Simulation summary

LiHf4InC2 (P-6m2) / GGA-PBEsol / unit cell volume (8 atoms) 140.1 Å³
CaPuO4 (R-3m) / r²SCAN+U / unit cell volume (hexagonal axes, 18 atoms) 227.0 Å³
Nb6SnBi (Pm-3) / GGA-PBEsol / cell volume (Z = 1) 147.6 Å³ / volume per atom 18.45 Å³
Ba2Zn2AsSbF2 (P4mm) / vdW-DF-cx / unit-cell volume 175.8 Å³ / number of atoms in the cell 8
SnPb3S4 (Cmmm) / GGA-PBEsol / unit cell volume 403.5 Å³ / number of formula units Z 2
TiPdSi (Pnma) / mBEEF / cell volume V 173.6 Å³ / number of formula units Z 4
MgPd6Ga (P4/mmm) / HSE / unit cell volume (Z = 1) 120.0 Å³ / volume per atom 15.00 Å³
Ra2PdO3 (Immm) / HSE / unit cell volume 224.1 Å³ / number of atoms in the cell 12
BiSbP2S2 (P1) / MACE-MPA-0+D3(BJ) (machine-learned potential) (remark: doubtful: it relaxed to a cell whose proportions differ from the given one's by over 8%) / unit-cell volume 145.5 Å³ / number of formula units Z 1
Ba4CrO5 (Cmcm) / r²SCAN+U / unit cell volume 783.6 Å³ / number of formula units Z 4
MnP-type IrSi (Pnma) / GGA-PBEsol / unit cell volume 112.2 Å³ / number of atoms in the cell 8 / volume per atom 14.03 Å³
Ru2NbO6 (P-42_1m) / r²SCAN / unit cell volume 197.6 Å³ / number of formula units Z 2
VPt7Ge2 (I4/mmm) / r²SCAN / volume of the unit cell (Z = 2) 318.2 Å³
CaLaAuGa (P-43m) / r²SCAN / conventional cell volume (16 atoms) 410.6 Å³
YZrZn6 (P-6m2) / GGA-PBEsol / unit cell volume 133.1 Å³ / number of formula units Z 1
In4GaAs5 (Cm) / MACE-MPA-0+D3(BJ) (machine-learned potential) / volume of the conventional unit cell 551.2 Å³ / number of formula units Z 2